{"compound": "tetragonal HfZrRhZn", "space_group": "P4mm", "method": "DFT (r2SCAN)", "remark": "metallic, and in good metals electrons carry most of the heat", "bulk over shear modulus": 3.53, "longitudinal sound speed [km/s]": 4.40, "transverse sound speed [km/s]": 2.00, "mean sound speed [km/s]": 2.25, "Debye temperature [K]": 257, "minimum lattice thermal conductivity [W/(m K)]": 0.69}
{"compound": "monoclinic MnB2O4", "space_group": "C2/c", "system": "at a temperature of 300 K", "method": "r2SCAN+U", "median speed (heat carriers along the best direction) [km/s]": 3.6, "median lifetime (heat carriers along the best direction) [ps]": 4.0}
{"compound": "HgIn4As4Se", "space_group": "R3m", "system": "holes", "method": "r2SCAN + spin-orbit coupling", "remark": "The undoped crystal's own electrons and holes change the coefficient by 10 μV/K or more up to 10¹⁹ per cm³ at 300 K, up to 10¹⁹ at 600 K and up to 10²⁰ at 900 K, and the second set's often at heavier doping and lower temperature too. Those values, of which some even have their sign reversed, hang on the gap, and on giving electrons and holes the same relaxation time. r2SCAN can close a real gap", "Seebeck coefficient at 900 K (doping 1e+18 per cm³) [μV/K]": -71, "Seebeck coefficient at 900 K (doping 1e+20 per cm³) [μV/K]": 207, "Seebeck coefficient at 900 K (doping 1e+21 per cm³) [μV/K]": 111}
{"compound": "ZnBeS2", "space_group": "I-42d", "method": "r2SCAN + spin-orbit coupling", "valence split off energy [eV]": 0.074, "valence spin splitting [meV]": 1, "valence spin splitting coefficient α [eV Å]": 0.08, "conduction spin splitting [meV]": 0.00}
{"compound": "hexagonal Dy3CuGeS7", "space_group": "P63", "method": "DFT (r2SCAN)", "rms displacement along one axis at 298 K (Dy) [Å]": 0.089, "rms displacement along one axis at 298 K (Cu) [Å]": 0.109, "rms displacement along one axis at 298 K (Ge) [Å]": 0.081, "rms displacement along one axis at 298 K (S) [Å]": 0.088}
{"compound": "CoP2", "space_group": "P21/c", "method": "DFT (r2SCAN)", "formation energy [eV per atom]": -0.49}
{"compound": "MgVSi2O6", "space_group": "C2/c", "method": "r2SCAN+U", "isochoric specific heat at 298 K [J/(g K)]": 0.716}
{"compound": "trigonal KPbVBr6", "space_group": "P-31c", "method": "r2SCAN+U+rVV10", "band centre from the valence band top (filled shells, V 3d) [eV]": -1.86, "electrons per atom (filled shells, Br 4p)": 5.5, "band centre from the valence band top (filled shells, Br 4p) [eV]": -1.97}
{"compound": "Fe3Si4B", "space_group": "I4/mcm", "method": "DFT (r2SCAN)", "formation energy [eV per atom]": 0.10}
{"compound": "orthorhombic Cs2Rb2TeSe", "space_group": "Imma", "method": "MACE-MPA-0 (machine-learned potential)", "volume [Å³ per atom]": 51.1}
{"compound": "orthorhombic Y3NbO7", "space_group": "C2221", "method": "DFT (r2SCAN)", "bulk over shear modulus": 1.76, "longitudinal sound speed [km/s]": 6.93, "transverse sound speed [km/s]": 3.94, "mean sound speed [km/s]": 4.38, "Debye temperature [K]": 550, "minimum lattice thermal conductivity [W/(m K)]": 1.5}
{"compound": "Rb2K5O2I3", "space_group": "I4/mmm", "method": "r2SCAN+rVV10", "volume [Å³ per atom]": 33.0}